Computed values

formula  space group  functional  result
Y5CuGa4  No. 123  DFT-r2SCAN  E_hull 99 meV per atom; cohesive energy (E_coh) 4.15 eV per atom; density of states at the Fermi level 0.59 per eV per atom; band-structure Sommerfeld coefficient γ_band 13.9 mJ/(mol K²); ρ_calc 5.85 g/cm³
BaAu2Ge2  No. 129  DFT-r2SCAN  E_hull 8 meV per atom; cohesive energy (E_coh) 3.85 eV per atom; density of states at the Fermi level 0.41 per eV per atom; band-structure Sommerfeld coefficient γ_band 4.85 mJ/(mol K²); ρ_calc 9.88 g/cm³; formation energy with SOC -0.542 eV per atom
Pd3Au2In4  No. 12  DFT-r2SCAN  E_hull 66 meV per atom; cohesive energy (E_coh) 3.58 eV per atom; density of states at the Fermi level 0.28 per eV per atom; band-structure Sommerfeld coefficient γ_band 6.03 mJ/(mol K²); ρ_calc 11.56 g/cm³; formation energy with SOC -0.391 eV per atom
Sc3TiCo16Au4  No. 215  PBEsol+DMFT  linear specific heat coefficient γ 388.6 mJ/(mol K²)